Simulation summary

Formula & Symmetry & Method & Remark & Result \\
\hline
Ag2SrTe2 & #15 & r²SCAN+rVV10 & - & unit cell volume 606.4 Å³; number of formula units Z 4; volume per atom 30.32 Å³ \\
CMoSiTi & #160 & PBEsol & - & unit cell volume (hexagonal axes) 153.2 Å³; number of formula units Z 3; volume per atom 12.77 Å³ \\
Au4EuSi2 & #131 & PBE+U & - & unit cell volume (Z = 4) 546.3 Å³ \\
MnCo2Al & Fm-3m & AM05 & - & unit cell volume 177.5 Å³; number of formula units Z 4; volume per atom 11.09 Å³ \\
AsGaGd2O7 & #74 & r2SCAN & - & unit cell volume 507.8 Å³; number of atoms in the cell 44 \\
MoN4W & #187 & r2SCAN & - & unit cell volume 56.82 Å³; number of formula units Z 1; volume per atom 9.470 Å³ \\
Mn3Zn & #166 & LDA & doubtful & unit cell volume (hexagonal axes) 128.0 Å³; number of atoms in the cell 12 \\
HInOSe & #11 & r2SCAN & - & unit cell volume 137.5 Å³; number of formula units Z 2 \\
CrW7 & #229 & r2SCAN & - & unit cell volume (Z = 2) 247.2 Å³ \\
ZnBe3Te4 & Pmn21 & HSE06+D3 & - & unit cell volume 362.7 Å³; number of atoms in the cell 16; volume per atom 22.67 Å³ \\
Al4Fe5Ga & #123 & r2SCAN & - & unit cell volume 127.9 Å³; number of formula units Z 1; volume per atom 12.79 Å³ \\
Ir2GaAl & P4/mmm & BEEF-vdW & - & unit cell volume 56.32 Å³; number of formula units Z 1 \\
Ca2NbO4 & #55 & HSE06 & - & unit cell volume (14 atoms) 179.8 Å³ \\
Al6RuTi & #123 & HSE06 & - & unit cell volume 118.5 Å³; number of formula units Z 1 \\
AgPb2 & P6/mmm & PBEsol & - & unit cell volume (Z = 1) 78.29 Å³ \\
IrNTi3 & #221 & PET-OMat-S (machine-learned potential) & - & unit cell volume (5 atoms) 68.21 Å³ \\
Ru & #166 & TPSS & - & unit cell volume (hexagonal axes) 122.7 Å³; number of atoms in the cell 9 \\
Al5NbNiTa & #25 & MACE-MPA-0 (machine-learned potential) & - & unit cell volume 122.1 Å³; number of atoms in the cell 8; volume per atom 15.27 Å³ \\
TiCr3Al2C2 & P3m1 & r2SCAN & - & unit cell volume 94.88 Å³; number of atoms in the cell 8 \\
Ti2VC2Si & P3m1 & r2SCAN & - & unit cell volume 137.4 Å³; number of formula units Z 2; volume per atom 11.45 Å³ \\
CuAu-I-type MnPt & - & B3LYP & - & unit cell volume 31.42 Å³; number of formula units Z 1 \\
Ba2F2OSe2V2 & #139 & PBEsol & not the ground state; doubtful: it relaxed to a cell whose proportions differ from the given one's by over 8% & unit cell volume 319.6 Å³; number of formula units Z 2 \\
ScSi2 & #63 & r2SCAN & - & unit cell volume (12 atoms) 202.1 Å³; volume per atom 16.84 Å³ \\
AlGa4InNP5 & #8 & r2SCAN & - & unit cell volume (Z = 2) 465.9 Å³ \\
Ag2Ta3 & #69 & PBEsol & - & unit cell volume 343.3 Å³; number of formula units Z 4 \\
As6B4BiGa4Sb & #6 & PBEsol & - & unit cell volume (16 atoms) 311.4 Å³ \\
As6MoWY2 & #6 & MACE-MPA-0 (machine-learned potential) & - & unit cell volume 303.0 Å³; number of formula units Z 1; volume per atom 30.30 Å³ \\
HfSiY2 & #139 & r2SCAN & - & unit cell volume 408.2 Å³; number of atoms in the cell 16 \\
TiIrAg2 & P4/mmm & PET-OMat-S (machine-learned potential) & - & unit cell volume (Z = 1) 64.78 Å³ \\
BIn3N6Sc2 & #8 & PBE & - & unit cell volume (Z = 2) 309.7 Å³; volume per atom 12.90 Å³ \\
MoNb3Si2 & #42 & PBEsol & - & unit cell volume (24 atoms) 372.2 Å³ \\
zinc-blende CdTe & F-43m & PET-MAD-S 1.6 (machine-learned potential) & - & unit cell volume 281.5 Å³; number of formula units Z 4 \\